Computed values

Q: What does DFT-r2SCAN give for RuAsP [P2/m, #10]?
A: The Ru RMS displacement per axis at 0 K is 0.030 Å, the As RMS displacement per axis at 0 K is 0.034 Å and the P RMS displacement per axis at 0 K is 0.043 Å.